Simulation summary

- Na2TcPb (space group R3m): DFT-r2SCAN unit-cell volume (hexagonal axes) 6019 Å³, number of formula units Z 60
- Ti2Fe2Ir2ZnSi (space group R-3m): DFT-PBEsol unit-cell volume (hexagonal axes) 303.1 Å³, number of formula units Z 3, volume per atom 12.63 Å³
- PdCuAl2 (space group Fm-3m): DFT-r2SCAN unit-cell volume (16 atoms) 217.4 Å³, volume per atom 13.59 Å³
- AlGa3N2Sb2 (space group P3m1): DFT (LDA) unit-cell volume 141.1 Å³, number of formula units Z 1
- In5P18 (space group P3m1): r2SCAN+rVV10 unit-cell volume (Z = 1) 475.9 Å³, volume per atom 20.69 Å³
- KInTe2 (space group I-4m2): r2SCAN+rVV10 unit-cell volume (8 atoms) 286.7 Å³
- SrAlSn (space group P-6m2): DFT-r2SCAN unit-cell volume (Z = 1) 87.82 Å³
- Sr(OH)2 (space group Cm): r2SCAN+rVV10 unit-cell volume (10 atoms) 116.0 Å³